DFT results

GGA-PBE predicts that MgZn3O4 (space group P3m1) has a volume of the conventional unit cell of 98.76 Å³ and a number of formula units Z of 1.